First-principles data

Bi1 Rh4 Sn3 Sr2 (P-4m2)
functional: r²SCAN
density of states at the Fermi energy including spin-orbit interaction: 0.54 per eV per atom

Au3 Ca1 Ge1 (I4mm)
functional: r²SCAN
density of states at the Fermi energy including spin-orbit interaction: 0.36 per eV per atom